monoclinic VTaSe4 (space group P2/c, monoclinic) / PBEsol / bulk modulus: 59 GPa
monoclinic Nb2V5Mo5 (space group C2/m, monoclinic) / r2SCAN / bulk modulus: 212 GPa
tetragonal HfTaNb2C2N2 (space group I4/mmm, tetragonal) / r2SCAN / bulk modulus: 312 GPa
tetragonal La5Cu4Zn (space group P4/mmm, tetragonal) / r2SCAN / bulk modulus: 55 GPa
tetragonal Cr2NbO6 (space group P4_2/mnm, tetragonal) / r2SCAN / bulk modulus: 238 GPa
tetragonal Zr6RuZn (space group I4/mmm, tetragonal) / r2SCAN / bulk modulus: 113 GPa
monoclinic La2In2BiSb3 (space group Pm, monoclinic) / r2SCAN+rVV10 / bulk modulus: 57 GPa
GGG (Gd3Ga5O12) / optB88-vdW / bulk modulus: 159 GPa [observed: bulk modulus = 171.9 GPa (garnet, single crystal, 298 K, Hill average of single-crystal constants, adiabatic, ultrasonic pulse)]
tetragonal Ti4Rh5Al (space group P4/mmm, tetragonal) / r2SCAN / bulk modulus: 206 GPa
hexagonal LuZnGe (space group P6_3/mmc, hexagonal) / SevenNet-l3i5 (machine-learned potential) / bulk modulus: 72 GPa
tetragonal Ba2Sc12Pd10CuSb12S2 (space group P-4m2, tetragonal) / r2SCAN / bulk modulus: 89 GPa
trigonal Cd3Be3S2Se4 (space group P3m1, trigonal) / SevenNet-0 (machine-learned potential) / bulk modulus: 60 GPa
cubic Laves phase LaIr2 / r2SCAN / bulk modulus: 187 GPa
cubic La4AgTe3 (space group Pm-3m, cubic) / r2SCAN / bulk modulus: 55 GPa
λ-LaBO3 / r2SCAN / bulk modulus: 113 GPa
monoclinic Sc2Zr3C4 (space group C2/m, monoclinic) / PET-OMat-S (machine-learned potential) / bulk modulus: 140 GPa
monoclinic BaCu6Te6S (space group P2, monoclinic) / r2SCAN / bulk modulus: 54 GPa
hexagonal MoTcP2 (space group P-6m2, hexagonal) / PBEsol / bulk modulus: 243 GPa
Mg3CoAl3Si2 (space group P-62m) / r2SCAN / bulk modulus: 84 GPa
Cd2ZnWO6 (space group P21/c) / PET-MAD-S 1.6+D3(BJ) (machine-learned potential) / bulk modulus: 174 GPa
orthorhombic ordered SnSe0.5S0.5 (space group Pmn2_1, orthorhombic) / r2SCAN+rVV10 / bulk modulus: 31 GPa
rhombohedral In3Al2P2Sb3 (space group R3m, rhombohedral) / PET-OMat-S (machine-learned potential) / bulk modulus: 48 GPa
Sc4PtCu2Zn (space group R-3m) / r2SCAN / bulk modulus: 103 GPa
triclinic Cd3(BO3)2 (space group P-1, triclinic) / r2SCAN+rVV10 / bulk modulus: 116 GPa